r2SCAN gives Ca2Pd3Al9 (Cmcm) a cell volume of 958.2 Å³, a number of formula units Z of 4 and a volume per atom of 17.11 Å³.

r2SCAN predicts that monoclinic Li2CdGeS3Te (No. 8) has a cell volume (Z = 2) of 373.0 Å³.

r2SCAN gives rhombohedral Fe3Al (No. 166) a cell volume (hexagonal axes, Z = 3) of 147.4 Å³ and a volume per atom of 12.28 Å³.

PBE+U predicts that orthorhombic In2CrO5 (No. 63) has a cell volume of 433.0 Å³, a number of formula units Z of 4 and a volume per atom of 13.53 Å³.

rSCAN predicts that Ti2CrRu (Fm-3m) has a cell volume of 232.9 Å³ and a number of atoms in the cell of 16.

vdW-DF2 gives monoclinic RbCdInI4Br2 (No. 5) (remark: doubtful: it relaxed to a cell whose proportions differ from the given one's by over 8%) a cell volume (Z = 2) of 804.2 Å³.

r2SCAN+U predicts that ZnFeGe2O6 (C2/c) has a cell volume (Z = 4) of 453.2 Å³.

Stillinger-Weber (force field) predicts that tetragonal ordered Cd0.8Zn0.2Se (No. 119) has a cell volume (20 atoms) of 532.3 Å³.

PET-OMat-S (machine-learned potential) gives Ca8Zn3CdSi4 (Pm-3m) a cell volume of 388.5 Å³, a number of formula units Z of 1 and a volume per atom of 24.28 Å³.

LDA predicts that orthorhombic ordered In0.5Ga0.25Al0.25As (No. 25) has a cell volume of 198.4 Å³, a number of atoms in the cell of 8 and a volume per atom of 24.80 Å³.

PBEsol gives CoBeB3 (Pmn21) a cell volume (Z = 2) of 74.70 Å³.

PBEsol predicts that tetragonal CsNa2CuO2 (No. 139) has a cell volume of 209.7 Å³ and a number of formula units Z of 2.

SevenNet-l3i5 (machine-learned potential) predicts that orthorhombic CuNi3Ag2Sn2 (No. 25) has a cell volume (8 atoms) of 121.2 Å³.

PBEsol predicts that Y3Cd2Ag (P4/mmm) has a cell volume of 146.4 Å³, a number of atoms in the cell of 6 and a volume per atom of 24.40 Å³.

r2SCAN predicts that SrY2Sc2O7 (I4/mmm) has a cell volume of 324.0 Å³, a number of atoms in the cell of 24 and a volume per atom of 13.50 Å³.

HSE06 gives TbTiO3Br (C2/m) a cell volume (Z = 4) of 380.6 Å³ and a volume per atom of 15.86 Å³.

PBE predicts that pyrophanite (MnTiO3) (No. 148) has a cell volume (hexagonal axes, 30 atoms) of 328.9 Å³.

LDA gives trigonal GeSc4Se7 (No. 164) a cell volume (12 atoms) of 266.4 Å³ and a volume per atom of 22.20 Å³.

AM05 gives monoclinic Y2Hf2O7 (No. 12) a cell volume of 352.8 Å³ and a number of atoms in the cell of 22.

SevenNet-0 (machine-learned potential) gives tetragonal Nd2NiO4 (No. 139) a cell volume of 192.6 Å³ and a number of formula units Z of 2.

PET-MAD-S 1.6 (machine-learned potential) predicts that monoclinic Hg3SSe2 (No. 9) has a cell volume (Z = 4) of 684.4 Å³ and a volume per atom of 28.52 Å³.

r2SCAN predicts that monoclinic CoNiSi2 (No. 4) has a cell volume (Z = 2) of 86.07 Å³.

r2SCAN predicts that cubic ScTiMn4 (No. 216) (remark: doubtful) has a cell volume of 398.6 Å³ and a number of formula units Z of 4.

PBEsol gives monoclinic GeSi3C (No. 8) a cell volume of 322.8 Å³ and a number of atoms in the cell of 20.